Calculated properties

Calculations on U2V2O11 in P21/c with r²SCAN yield a magnetic moment per formula unit of 0.00 μB.
Calculations on GaTeBr in Pnnm with r²SCAN+rVV10 yield a magnetic moment per formula unit of 0.00 μB.
Calculations on Fr4PuO5 in I4 with r²SCAN+rVV10 yield a magnetic moment per formula unit of 0.00 μB.
Calculations on Ca6Ni5O15 in P21 with r²SCAN+U yield a magnetic moment per formula unit of 0.00 μB.